Computed values

Task: estimate the hybrid DFT (HSE06) result for As on Ge's site next to a vacancy of O in rutile GeO2 in P42/mnm (remark: shallow levels aren't counted).
Answer: highest charge state in which the defect is stable 3 e and lowest stable charge state q_min -1 e

Task: estimate the hybrid DFT (HSE06) result for Al on Zn's site next to N on O's site in wurtzite ZnO in P63mc (remark: shallow levels aren't counted).
Answer: highest charge state in which the defect is stable 1 e and lowest stable charge state q_min 0 e

Task: estimate the hybrid DFT (HSE06) result for a defect pair of zinc substituting for gallium and a vacancy on the gallium sublattice in wurtzite GaN (remark: Zn_Ga–v_Ga(+1) can rearrange into a lower defect; the host may rearrange around Zn_Ga–v_Ga(+1); Zn_Ga–v_Ga can rearrange into a lower defect; shallow levels aren't counted).
Answer: highest charge state in which the defect is stable 1 e

Task: estimate the hybrid DFT (HSE06) result for a defect pair of nitrogen substituting for sulfur and oxygen substituting for sulfur in 2H-MoS2 in P6_3/mmc, no. 194 (remark: N_S–O_S(0) has its parts in two layers; shallow levels aren't counted).
Answer: highest charge state in which the defect is stable 0 e